DFT results

* HfWMo2SeTe7 in Pm: rev-vdW-DF2 unit cell volume 307.8 Å³, number of atoms in the cell 12
* CuAg3Br4 in No. 215: r2SCAN cell volume 225.8 Å³, number of formula units Z 1
* rhombohedral elemental antimony in No. 166: LDA conventional cell volume (hexagonal axes) 178.9 Å³, number of atoms in the cell 6, volume per atom 29.81 Å³
* YTlSe2 in No. 166: PBEsol unit cell volume (hexagonal axes) 333.3 Å³, number of formula units Z 3
* ScInAlN3 in P21/m: PBE volume of the conventional unit cell (Z = 2) 132.4 Å³
* CaAu6Ge2 in No. 123: r2SCAN unit-cell volume (9 atoms) 172.6 Å³
* Al2B2P3Sb in No. 156: LDA unit-cell volume 131.1 Å³, number of atoms in the cell 8
* Sr3CuZn3 in C2/m: r2SCAN unit cell volume (28 atoms) 766.9 Å³